CsLuHf2O6 in Pmm2 by r2SCAN meta-GGA → magnetic moment 0.00 μB/formula unit
CdO6Pb2Pu in C2/m by r²SCAN+U → net moment 0.00 μB/formula unit